DFT results

Sr3InGaSi2 (space group Imm2) | r2SCAN meta-GGA | luminous transmittance of a 10 nm thick film 28 % | width of the photon-energy range with hyperbolic dispersion 0.44 eV | ⟨ε2^inter⟩ (800–2500 nm) 8.9
amorphous ZrO2, electrons trapped by the film itself | HSE06 hybrid DFT (remark: this method missed its lab check; a learned potential made the glass) | standard deviation over sites of the vertical charge transition level above the VBM, charge -1 to 0 0.10 eV | standard deviation over sites of the vertical charge transition level above the VBM, charge -2 to -1 0.22 eV
K2TlBr3 (space group Immm) | r2SCAN+rVV10 | ΔHf -1.63 eV per atom
K2Pa2Se5 (space group Cmce) | r2SCAN+rVV10 | distance between the nearest protactinium and selenium atoms 2.87 angstrom | distance between the nearest potassium and selenium atoms 3.26 angstrom
Sc3Zr2In4 (space group C2/m) | r2SCAN meta-GGA | Zr-site Vzz -4.15 ×10²¹ V/m² | electric field gradient asymmetry η at the zirconium nucleus 0.26 | Zr quadrupolar coupling constant CQ (absolute value) 17.7 MHz | maximum zirconium nuclear quadrupole resonance (NQR) frequency 5.23 MHz
(11-23) ReBr3 surface (space group R-3m) | r2SCAN meta-GGA | surface energy per unit area 0.03 J/m²
(211) BaSnAs2 surface (space group I4/mcm) | r2SCAN+rVV10 | surface energy per unit area 0.64 J/m²
TiS3 (space group Cmcm), +0.75% biaxial strain in the (010) plane | DFT-LDA (remark: doubtful: the gap is so narrow that the bands may be crossed or inverted) | calculated Eg (direct) 0.076 eV; vs experiment: unstrained TiS3 (P21/m): band gap = 1.3 eV
Ba2FeO4 (space group P21/c) | r2SCAN+U | ω_max 729 cm⁻¹ | highest longitudinal-optic mode frequency at the Brillouin zone centre 724 cm⁻¹ | mean phonon frequency 269 cm⁻¹ | TD derived from the average phonon frequency 516 K | largest gap in the vibrational density of states (VDOS) 194 cm⁻¹ | zero-point vibrational energy (ZPVE) 50.0 meV per atom
Li2CdNiF6 (space group R3) | r2SCAN+U | NV (300 K) 2.5e+21 per cm³ | E(VB) − E(VB−1) in the spin channel of the valence-band maximum 0.00 eV | energy separation between the spin-up and spin-down valence-band maxima 0.06 eV
hexagonal MnScO3 | r2SCAN+U | distance between the nearest manganese and oxygen atoms 1.88 angstrom | distance between the nearest scandium and oxygen atoms 2.13 angstrom
MnP4O11 (space group P21/c) | r2SCAN+U | highest spin moment in any atom-centred sphere 4.29 Bohr magnetons | energy of the lowest competing magnetic order relative to the lowest altermagnetic order 0.0 meV per magnetic atom